Calculated properties

formula, space group, case, functional, remark, result, expt.
Sr2SiSe5, Cm, -, DFT-PBEsol, -, density 4.551 g/cm³; mean distance to the nearest neighbour 2.508 Å; lattice constant a 8.026 Å; lattice constant b 10.13 Å; lattice constant c 6.650 Å; β of the conventional cell 126.2 °, -
ordered Cs1.5K0.5S, P-4m2, -, DFT (r2SCAN), -, density 3.249 g/cm³; mean distance to the nearest neighbour 3.451 Å; lattice constant a 5.663 Å; lattice constant c 8.000 Å; mean distance from Cs to its 4 nearest neighbours 3.484 Å, -
Nb2AgO6, P-1, -, DFT-PBEsol, -, density 5.492 g/cm³; mean distance to the nearest neighbour 1.891 Å; lattice constant a 3.845 Å; lattice constant b 5.276 Å; lattice constant c 6.671 Å; mean distance from the Nb site to its 5 nearest neighbours 1.964 Å, -
BaAgO2, Cmcm, -, DFT (r2SCAN), -, density 6.36 g/cm³; energy above competing phases 51 meV/atom; cohesive energy 4.20 eV/atom; states at Fermi level 0.16 per eV per atom, -
W3Ni4Pt2, P21/m, -, DFT (r2SCAN), -, density 16.43 g/cm³; energy above competing phases 31 meV/atom; cohesive energy 6.13 eV/atom; states at Fermi level 0.44 per eV per atom, -
ZnInGeAs3, Cm, -, DFT (r2SCAN), -, density 5.39 g/cm³; energy above competing phases 26 meV/atom; cohesive energy 2.97 eV/atom; states at Fermi level 0.00 per eV per atom, -
melt-quenched amorphous Hf21.1La8Si5.5O65.3, -, -, r2SCAN+rVV10, a learned potential made the glass, density 7.541 g/cm³; Young's modulus 112.877 GPa; mean coordination of the cations 6.106; mean bond length 2.164 Å; formation energy -3.634 eV/atom, -
Zr5Ga3, P63/mcm, -, DFT (r2SCAN), -, density 6.76 g/cm³; energy above competing phases 4 meV/atom; cohesive energy 5.20 eV/atom; states at Fermi level 0.63 per eV per atom, -
Al2SnAs2, Amm2, -, r2SCAN+rVV10, -, density 4.42 g/cm³; energy above competing phases 42 meV/atom; cohesive energy 3.86 eV/atom; states at Fermi level 0.09 per eV per atom, -
MoNiSn, P63/mmc, -, DFT (r2SCAN), -, density 9.848 g/cm³; mean distance to the nearest neighbour 2.610 Å; lattice constant a 4.414 Å; lattice constant c 5.464 Å; mean distance from the Mo site to its 14 nearest neighbours 2.869 Å, -
chalcopyrite AgAlS2, I-42d, -, DFT (r2SCAN), -, density 3.89 g/cm³; energy above competing phases -79 meV/atom; cohesive energy 4.01 eV/atom, density 3.94 g/cm³ (chalcopyrite)
CaLa4Si3O13, P6_3, -, DFT (r2SCAN), -, density 5.12 g/cm³; energy above competing phases -41 meV/atom; cohesive energy 6.84 eV/atom, -
melt-quenched amorphous Hf19.1Ta12.2O68.7, -, -, r2SCAN+rVV10, a learned potential made the glass, density 8.85 g/cm³, -
Li4Mg2ZnNb2S9, C2/m, -, DFT (r2SCAN), -, density 3.31 g/cm³; cohesive energy 4.09 eV/atom, -
RbLa(SeO3)2, C2/c, -, r2SCAN+rVV10, -, density 4.61 g/cm³; energy above competing phases -4 meV/atom; cohesive energy 4.71 eV/atom, -
YFe4Ge2, Pnnm, no spin, DFT (r2SCAN), -, density 7.94 g/cm³; cohesive energy 4.28 eV/atom; states at Fermi level 1.554 per eV per atom, -
Al2Ti3O5, P-1, -, r2SCAN+U, -, density 4.42 g/cm³; energy above competing phases 122 meV/atom, -
melt-quenched amorphous Si19.9La12.8Ti2.8O64.5, -, -, r2SCAN+rVV10, a learned potential made the glass, density 4.09 g/cm³, -
TmMgAu2, Fm-3m, -, DFT (r2SCAN), -, density 12.32 g/cm³; energy above competing phases -28 meV/atom; states at Fermi level 0.44 per eV per atom, -
NaCl-type YP, -, -, r2SCAN+rVV10, -, density 4.38 g/cm³; energy above competing phases -271 meV/atom; cohesive energy 5.83 eV/atom; states at Fermi level 0.08 per eV per atom, "density 4.32 g/cm³ (X-ray), cohesive energy 1051 kJ/mol (heats of formation)"
Pd4Te, P-421c, -, DFT (r2SCAN), -, density 10.71 g/cm³; mean distance to the nearest neighbour 2.596 Å; lattice constant a 5.453 Å; lattice constant c 5.773 Å; mean distance from Te to its 8 nearest neighbours 2.600 Å, Pd4Te (primitive cubic): density 11.4 g/cm³ (pycnometry)
Gd(OH)2Cl, P2_1/m, -, DFT (r2SCAN), -, density 5.19 g/cm³; energy above competing phases -47 meV/atom; cohesive energy 4.86 eV/atom, -
Sr2LaCoO5, C2, -, r2SCAN+U, -, density 5.82 g/cm³; energy above competing phases 25 meV/atom, -
SrLaSc3RuSn2, P4mm, -, DFT (r2SCAN), -, density 5.40 g/cm³; energy above competing phases 2 meV/atom; cohesive energy 4.56 eV/atom; states at Fermi level 0.34 per eV per atom, -
FePdPt3, Cm, -, DFT (r2SCAN), -, density 16.83 g/cm³; mean distance to the nearest neighbour 2.723 Å; lattice constant a 8.675 Å; lattice constant b 3.910 Å; lattice constant c 6.133 Å; β of the conventional cell 134.8 °, -